DFT results

| Crystal | Space group | Case | Theory | Result | lab value |
|---|---|---|---|---|---|
| B5N4Sb | I-4 | - | DFT (PBEsol) | Cp at 300 K 128.1 J/(mol K); entropy at 298.15 K 79.31 J/(mol K); polarization-averaged long-wavelength refractive index 2.713; refractive index difference ne − no -0.089 | - |
| rhombohedral TiBaO3 | - | at a pressure of 15 GPa | DFT (PBEsol) | basal-plane linear expansion coefficient α⊥ at 300 K 7.551 ppm/K; linear thermal expansivity along c at 300 K 7.588 ppm/K; Cp at 300 K 99.60 J/(mol K); entropy at 298.15 K 97.85 J/(mol K) | TiBaO3 (P4mm) at ambient pressure: linear thermal expansion coefficient = 15.7 10⁻⁶/K (single crystal, in the basal plane, 277 to 293 K), linear thermal expansion coefficient = 6.2 10⁻⁶/K (single crystal, along c, 277 to 293 K), standard entropy = 25.32 cal/(mol K) (298 K); TiBaO3 (tetragonal, P4mm) at ambient pressure: heat capacity = 102 J/(mol K) |
| Rh3MnLa2P4 | P-4m2 | - | DFT (r2SCAN) | hull distance 18 meV per atom; atomisation energy per atom 5.29 eV per atom; density of states at the Fermi energy 0.36 per eV per atom; band value of the electronic specific heat coefficient 8.5 mJ/(mol K²); crystallographic density Dx 7.36 g/cm3 | - |
| Sn6V6Y | P6/mmm | - | DFT (r2SCAN) | hull distance 8 meV per atom; atomisation energy per atom 4.24 eV per atom; density of states at the Fermi energy 0.31 per eV per atom; band value of the electronic specific heat coefficient 9.5 mJ/(mol K²); crystallographic density Dx 7.67 g/cm3; formation energy per atom including spin-orbit coupling -0.257 eV per atom | - |
| InZnPtPd | F-43m | - | DFT (r2SCAN) | hull distance 62 meV per atom; atomisation energy per atom 3.97 eV per atom; density of states at the Fermi energy 0.35 per eV per atom; band value of the electronic specific heat coefficient 3.28 mJ/(mol K²); crystallographic density Dx 12.6 g/cm3; formation energy per atom including spin-orbit coupling -0.533 eV per atom | - |
| BeCu2GeSe4 | I-42m | - | a learned potential, harmonic, at constant volume, without any electrons' part, on a structure that the potential relaxed and DFT didn't | harmonic heat capacity at 298 K by a learned potential 180.8 J/(mol K) | - |
| Co7Fe3 | C2/m | - | DFT (r2SCAN) | hull distance 17 meV per atom; atomisation energy per atom 4.82 eV per atom; density of states at the Fermi energy 0.71 per eV per atom; band value of the electronic specific heat coefficient 16.6 mJ/(mol K²); crystallographic density Dx 8.57 g/cm3 | - |
| ZrTiCN | R3m | -2.4% uniaxial strain parallel to [1-100] | PBEsol+DMFT | Sommerfeld parameter γ 3.140 mJ/(mol K²) | - |
| RuMoV2 | Fm-3m | - | DFT (r2SCAN) | lowest ω_opt(Γ) (< 0 if imaginary) 198.7 cm^-1; linear CTE α_avg (300 K) 6.066 ppm/K; average Grüneisen parameter at 300 K 1.703; Cp at 300 K 92.80 J/(mol K); entropy at 298.15 K 103.76 J/(mol K) | - |
| MnCr2Te4 | Fd-3m | - | r2SCAN+rVV10 | hull distance 0.0 meV per atom; atomisation energy per atom 3.49 eV per atom; density of states at the Fermi energy 0.07 per eV per atom; band value of the electronic specific heat coefficient 1.19 mJ/(mol K²); crystallographic density Dx 5.90 g/cm3; formation energy per atom including spin-orbit coupling -0.486 eV per atom | - |
| Ir4CaB4 | P42/nmc | - | DFT (r2SCAN) | hull distance 96 meV per atom; atomisation energy per atom 6.61 eV per atom; density of states at the Fermi energy 0.37 per eV per atom; band value of the electronic specific heat coefficient 7.83 mJ/(mol K²); crystallographic density Dx 13.24 g/cm3; formation energy per atom including spin-orbit coupling -0.434 eV per atom | - |
| Rh2Zr7Hf2 | C2/m | - | DFT (r2SCAN) | hull distance 116 meV per atom; atomisation energy per atom 6.00 eV per atom; density of states at the Fermi energy 1.20 per eV per atom; band value of the electronic specific heat coefficient 31.2 mJ/(mol K²); crystallographic density Dx 8.42 g/cm3; formation energy per atom including spin-orbit coupling -0.232 eV per atom | - |
| InLa2Si | Amm2 | - | DFT (r2SCAN) | hull distance 28 meV per atom; atomisation energy per atom 4.44 eV per atom; density of states at the Fermi energy 0.46 per eV per atom; band value of the electronic specific heat coefficient 4.36 mJ/(mol K²); crystallographic density Dx 5.91 g/cm3 | - |
| In2AuNi | P-3m1 | - | PBEsol+DMFT | Sommerfeld parameter γ 4.156 mJ/(mol K²) | - |
| Rb2WO6Te | P213 | - | r2SCAN, harmonic | r2SCAN ratio of the top to the bottom of the first phonon gap (1 if gapless) 1.05; zero-point energy EZP from r2SCAN phonons 56.2 meV per atom; r2SCAN vibrational entropy at 298 K 277 J/(mol K) | - |
| MoCrGaO6 | P42nm | - | r2SCAN+U | isochoric heat capacity CV at T = 50 K 14.4 J/(mol K); isochoric heat capacity CV at T = 100 K 53.1 J/(mol K); isochoric heat capacity CV at T = 200 K 124.2 J/(mol K); isochoric heat capacity CV at T = 298 K 163.8 J/(mol K); isochoric heat capacity CV at T = 600 K 205.2 J/(mol K); isochoric heat capacity CV at T = 1000 K 216.9 J/(mol K) | - |